| Compound | Space group | Functional | Remark | Result |
|---|---|---|---|---|
| WZnN2 | P63mc | BEEF-vdW | - | volume of the unit cell 87.35 Å³; number of atoms in the cell 8 |
| SnPbTe2 | P2/m | DFT (r2SCAN) | - | volume of the unit cell 134.7 Å³; number of formula units Z 1 |
| Cd3F2Cl4 | I4/mmm | PBE+D3 | - | unit cell volume 501.6 Å³; number of atoms in the cell 18 |
| ReMo2GeSi5 | I4mm | DFT (r2SCAN) | - | conventional cell volume 243.2 Å³; number of atoms in the cell 18; volume per atom 13.51 Å³ |
| AlNb3O6 | P1 | DFT (r2SCAN) | - | unit cell volume (Z = 2) 240.6 Å³ |
| InCuLu | P-62m | DFT (PBEsol) | - | volume of the unit cell (Z = 3) 174.4 Å³ |
| Mg4Pd3In | P4/mmm | DFT (PBEsol) | - | unit cell volume 134.8 Å³; number of atoms in the cell 8; volume per atom 16.85 Å³ |
| PtIrSi2 | Pmn21 | PET-MAD-S 1.6 (machine-learned potential) | - | unit cell volume 117.0 Å³; number of atoms in the cell 8 |
| L12 Ag3Mg | - | SCAN | - | cell volume (4 atoms) 68.29 Å³ |
| ScNbP2Br2 | Pm | PET-OMAD-S+D3(BJ) (machine-learned potential) | - | volume of the unit cell (6 atoms) 129.2 Å³ |
| AlMo4Ti5 | P4/mmm | DFT (r2SCAN) | - | cell volume (10 atoms) 158.5 Å³ |
| PtCo | Pm-3m | DFT (PBE) | - | cell volume (2 atoms) 27.45 Å³ |
| wurtzite SiGe | P63mc | GFN1-xTB (tight binding) | - | conventional cell volume 92.64 Å³; number of atoms in the cell 4 |
| Ga2PdBa2 | C2/m | DFT (PBEsol) | - | unit cell volume (Z = 4) 564.0 Å³ |
| 2H-copper aluminum dioxide | - | WC | - | unit-cell volume (8 atoms) 80.06 Å³ |
| eta-carbide-type Fe3Mo3N | - | DFT (r2SCAN) | - | volume of the unit cell 1388 Å³; number of atoms in the cell 112 |
| CaGaB3O7 | Cmme | DFT (r2SCAN) | - | conventional cell volume (Z = 4) 420.0 Å³ |
| Bi2Y5O6F9 | Cm | DFT (r2SCAN) | - | volume of the unit cell 1198 Å³; number of formula units Z 4; volume per atom 13.61 Å³ |
| TiRuRhPt | Pmmm | DFT (r2SCAN) | - | unit-cell volume 57.00 Å³; number of formula units Z 1; volume per atom 14.25 Å³ |
| Si2GeO6 | C222 | SevenNet-0+D3(BJ) (machine-learned potential) | - | unit-cell volume (Z = 2) 264.5 Å³; volume per atom 14.70 Å³ |
| NbWSi4 | Cmmm | PET-OMAD-S (machine-learned potential) | - | volume of the conventional unit cell (Z = 2) 166.5 Å³ |
| AlInPAs | P3m1 | MACE-MPA-0 (machine-learned potential) | - | volume of the unit cell 198.9 Å³; number of atoms in the cell 8; volume per atom 24.86 Å³ |
| MoY2O6 | C2/c | DFT (r2SCAN) | - | volume of the unit cell 918.0 Å³; number of atoms in the cell 72 |
| TaSn2S3Te3 | P3m1 | r2SCAN+rVV10 | - | conventional cell volume (Z = 1) 234.6 Å³; volume per atom 26.07 Å³ |
| H8N2IBr | P4mm | DFT (LDA) | - | unit cell volume (Z = 1) 134.4 Å³; volume per atom 11.20 Å³ |
| GaIn2AlAs3P | Cm | DFT (PBEsol) | - | cell volume 394.7 Å³; number of formula units Z 2 |
| Mg2RuIn | Cmcm | PET-OMat-S (machine-learned potential) | - | unit cell volume (Z = 4) 314.9 Å³ |
| tetragonal hafnium(IV) oxide | - | PET-MAD-S 1.6 (machine-learned potential) | - | cell volume V 66.70 Å³; number of atoms in the cell 6; volume per atom 11.12 Å³ |
| CuSc2C2 | C2/m | PET-OMat-S (machine-learned potential) | doubtful: it relaxed to a cell whose proportions differ from the given one's by over 8% | cell volume 270.6 Å³; number of atoms in the cell 20; volume per atom 13.53 Å³ |
| NaYSe2O6 | Pna21 | DFT (r2SCAN) | - | volume of the conventional unit cell 588.0 Å³; number of formula units Z 4; volume per atom 14.70 Å³ |
| BiMgO4B | Pnma | r2SCAN+rVV10 | - | cell volume 344.7 Å³; number of atoms in the cell 28 |
| galena (lead monosulfide) | Fm-3m | r2SCAN+rVV10 | - | unit cell volume 209.8 Å³; number of atoms in the cell 8 |